First-principles data

When As2CaGe2 (P42mc) is calculated with DFT-r2SCAN, the unit cell volume (20 atoms) is 481.8 Å³ and the volume per atom is 24.09 Å³.

When ZnAl2Te4 (P-421m) is calculated with DFT-HSE06, the unit cell volume is 1742 Å³, the number of formula units Z is 8 and the volume per atom is 31.10 Å³.

When InPd3Sn2 (Cmmm) is calculated with DFT-HSE06, the unit cell volume is 243.9 Å³ and the number of formula units Z is 2.

When AsTe3Tl3 (R3m) is calculated with DFT (LDA), the unit cell volume (hexagonal axes, Z = 3) is 642.9 Å³.

When Cd5HgS3Te3 (Cm) is calculated with DFT-PBEsol, the unit cell volume (Z = 2) is 704.0 Å³ and the volume per atom is 29.33 Å³.

When indium monoselenide (P41212) is calculated with DFT-HSE06, the unit cell volume is 595.7 Å³, the number of atoms in the cell is 16 and the volume per atom is 37.23 Å³.

We ran PET-OMAD-S (machine-learned potential) on B1 barium oxide and found that its unit cell volume is 167.3 Å³, its number of formula units Z is 4 and its volume per atom is 20.91 Å³.

When NbS4Sn (P2/m) is calculated with PBE+D3(BJ), the unit cell volume is 125.9 Å³, the number of atoms in the cell is 6 and the volume per atom is 20.98 Å³.

We ran PET-OMAD-S (machine-learned potential) on S4WZn (P2/c) and found that its unit cell volume is 250.1 Å³, its number of formula units Z is 2 and its volume per atom is 20.84 Å³.

When BaLuCuFeO5 (P4mm) is calculated with DFT-r2SCAN, the unit cell volume is 113.5 Å³, the number of formula units Z is 1 and the volume per atom is 12.61 Å³.

We ran SCAN on D022 Pd3Ta and found that its unit cell volume (8 atoms) is 119.8 Å³.

When phosphorus triiodide (P63) is calculated with r2SCAN+rVV10, the unit cell volume (Z = 2) is 315.7 Å³.